{"formula": "InSb3S6", "sg": "R3m", "xc": "PET-OMAD-S+D3(BJ) (machine-learned potential)", "unit cell volume (hexagonal axes) [Å³]": 657.7, "number of formula units Z": 3}